Calculated properties

MACE-MPA-0 (machine-learned potential) gives Mn4C3O (#166) a unit cell volume (hexagonal axes) of 225.6 Å³ and a number of atoms in the cell of 24.
PBE predicts that Li5BrCl4 (#160) has a unit cell volume (hexagonal axes) of 642.9 Å³ and a number of formula units Z of 3.